{"compound": "rock-salt barium sulfide", "method": "PET-OMAD-S (machine-learned potential)", "VRH shear modulus G [GPa]": 23.84, "VRH Young's modulus [GPa]": 60.74, "elastic stiffness coefficient c11 [GPa]": 100.1, "elastic stiffness coefficient c12 [GPa]": 17.11, "elastic stiffness coefficient c44 [GPa]": 16.15, "Poisson's ratio (Voigt–Reuss–Hill average)": 0.274}
{"compound": "HfCo₂NiSi₄", "space_group": "No. 6", "method": "PET-OMat-S (machine-learned potential)", "VRH shear modulus G [GPa]": 54.61, "VRH Young's modulus [GPa]": 146.9, "Poisson's ratio (Voigt–Reuss–Hill average)": 0.345, "longitudinal wave speed cL in a polycrystal [km s⁻¹]": 5.599, "transverse elastic wave velocity in the polycrystal [km s⁻¹]": 2.721, "Debye temperature derived from elastic moduli [K]": 385.6}
{"compound": "NaCl-type strontium telluride", "method": "PET-OMAD-S (machine-learned potential)", "VRH shear modulus G [GPa]": 20.38, "VRH Young's modulus [GPa]": 50.55, "elastic stiffness coefficient c11 [GPa]": 80.72, "elastic stiffness coefficient c12 [GPa]": 8.35, "elastic stiffness coefficient c44 [GPa]": 13.60, "Poisson's ratio (Voigt–Reuss–Hill average)": 0.240}
{"compound": "GaBAs₂", "space_group": "No. 160", "system": "+1.6% biaxial strain in the (0001) plane", "method": "DFT (PBEsol)", "VRH shear modulus G [GPa]": 61.46, "VRH Young's modulus [GPa]": 148.0, "elastic stiffness coefficient c11 [GPa]": 156.9, "elastic stiffness coefficient c12 [GPa]": 38.01, "elastic stiffness coefficient c13 [GPa]": 38.17}
{"compound": "half-Heusler TiCoAs", "method": "DFT (PBEsol)", "VRH shear modulus G [GPa]": 97.25, "VRH Young's modulus [GPa]": 247.4, "elastic stiffness coefficient c11 [GPa]": 303.7, "elastic stiffness coefficient c12 [GPa]": 119.3, "elastic stiffness coefficient c44 [GPa]": 100.8}
{"compound": "ordered Hf₀.₅Zr₀.₅C", "space_group": "No. 123", "method": "PET-OMAD-S (machine-learned potential)", "VRH shear modulus G [GPa]": 147.3, "VRH Young's modulus [GPa]": 362.7, "maximum zone-centre vibrational frequency of the computational cell [cm⁻¹]": 547.7, "enthalpy of mixing ΔH_mix from the Fm-3m end members ZrC and HfC [meV atom⁻¹]": 4.357, "Poisson's ratio (Voigt–Reuss–Hill average)": 0.231, "longitudinal wave speed cL in a polycrystal [km s⁻¹]": 6.565}
{"compound": "ordered CuI₀.₇₅Br₀.₂₅", "space_group": "No. 215", "method": "PET-OMAD-S (machine-learned potential)", "VRH shear modulus G [GPa]": 15.36, "VRH Young's modulus [GPa]": 41.73, "maximum zone-centre vibrational frequency of the computational cell [cm⁻¹]": 158.2, "enthalpy of mixing ΔH_mix from the F-43m end members CuBr and CuI [meV atom⁻¹]": 5.976, "Poisson's ratio (Voigt–Reuss–Hill average)": 0.359, "longitudinal wave speed cL in a polycrystal [km s⁻¹]": 3.443}
{"compound": "In2AlPAs2", "space_group": "I-4m2", "method": "SevenNet-0 (machine-learned potential)", "VRH shear modulus G [GPa]": 25.45, "VRH Young's modulus [GPa]": 66.56, "elastic stiffness coefficient c11 [GPa]": 96.46, "elastic stiffness coefficient c12 [GPa]": 34.41, "elastic stiffness coefficient c13 [GPa]": 43.97, "elastic stiffness coefficient c33 [GPa]": 81.92}
{"compound": "SrGaSiH", "space_group": "No. 156", "method": "DFT (PBEsol)", "VRH shear modulus G [GPa]": 45.32, "VRH Young's modulus [GPa]": 106.9, "elastic stiffness coefficient c11 [GPa]": 154.6, "elastic stiffness coefficient c12 [GPa]": 36.01, "elastic stiffness coefficient c13 [GPa]": 24.41}
{"compound": "CdHgS2", "space_group": "P-4m2", "method": "DFT-LDA", "VRH shear modulus G [GPa]": 17.33, "VRH Young's modulus [GPa]": 47.91, "elastic stiffness coefficient c11 [GPa]": 97.80, "elastic stiffness coefficient c12 [GPa]": 44.85, "elastic stiffness coefficient c13 [GPa]": 61.50}
{"compound": "HfTaNbC3", "space_group": "I4mm", "method": "PET-OMAD-S (machine-learned potential)", "VRH shear modulus G [GPa]": 160.0, "VRH Young's modulus [GPa]": 400.6, "elastic stiffness coefficient c11 [GPa]": 474.4, "elastic stiffness coefficient c12 [GPa]": 227.6, "elastic stiffness coefficient c13 [GPa]": 105.4, "elastic stiffness coefficient c33 [GPa]": 599.4}
{"compound": "Cs₂HF", "space_group": "No. 123", "method": "DFT (PBEsol)", "VRH shear modulus G [GPa]": 9.46, "VRH Young's modulus [GPa]": 23.96, "maximum zone-centre vibrational frequency of the computational cell [cm⁻¹]": 520.0, "enthalpy of mixing ΔH_mix from the Fm-3m end members CsF and CsH [meV atom⁻¹]": 5.667, "Poisson's ratio (Voigt–Reuss–Hill average)": 0.267, "longitudinal wave speed cL in a polycrystal [km s⁻¹]": 2.643}
{"compound": "hawleyite (cadmium sulfide)", "method": "PET-OMAD-S (machine-learned potential)", "VRH shear modulus G [GPa]": 16.64, "VRH Young's modulus [GPa]": 45.69, "elastic stiffness coefficient c11 [GPa]": 72.29, "elastic stiffness coefficient c12 [GPa]": 53.92, "elastic stiffness coefficient c44 [GPa]": 24.76, "maximum zone-centre vibrational frequency of the computational cell [cm⁻¹]": 279.1, "experimental value": "CdS (P63mc): Young's modulus = 42 GPa; CdS (hexagonal, P63mc): shear modulus = 15 GPa (293 K, polycrystal average from single-crystal data)"}
{"compound": "ordered Zr₀.₂₅Hf₀.₇₅N", "space_group": "No. 221", "method": "PET-OMAD-S (machine-learned potential)", "VRH shear modulus G [GPa]": 154.4, "VRH Young's modulus [GPa]": 387.4, "elastic stiffness coefficient c11 [GPa]": 575.9, "elastic stiffness coefficient c12 [GPa]": 106.7, "elastic stiffness coefficient c44 [GPa]": 116.0, "Poisson's ratio (Voigt–Reuss–Hill average)": 0.255}
{"compound": "rock-salt RbCl", "space_group": "Fm-3m", "method": "DFT (PBE)", "VRH shear modulus G [GPa]": 7.66, "VRH Young's modulus [GPa]": 19.47, "elastic stiffness coefficient c11 [GPa]": 31.81, "elastic stiffness coefficient c12 [GPa]": 5.41, "elastic stiffness coefficient c44 [GPa]": 5.23, "Poisson's ratio (Voigt–Reuss–Hill average)": 0.272, "experimental value": "shear modulus = 7.63 GPa (rock salt, 295 K, Hill average from single-crystal stiffnesses, ultrasonic pulse), Young's modulus = 19.73 GPa (NaCl structure, polycrystal, 298 K, Voigt-Reuss-Hill average of single-crystal constants, from single-crystal elastic constants), C11 = 36.45 GPa (rock salt, single crystal), C12 = 6.3 GPa (rocksalt), C44 = 4.7 GPa (cubic, 298 K), Poisson's ratio = 0.297 (rock salt, 295 K, Hill average from single-crystal stiffnesses, ultrasonic pulse)"}
{"compound": "ordered In₀.₇₅Ga₀.₂₅Sb", "space_group": "No. 215", "method": "DFT (PBEsol)", "VRH shear modulus G [GPa]": 22.19, "VRH Young's modulus [GPa]": 57.12, "maximum zone-centre vibrational frequency of the computational cell [cm⁻¹]": 193.9, "enthalpy of mixing ΔH_mix from the F-43m end members GaSb and InSb [meV atom⁻¹]": 10.19, "Poisson's ratio (Voigt–Reuss–Hill average)": 0.287, "Vickers hardness predicted by an empirical model [GPa]": 3.350}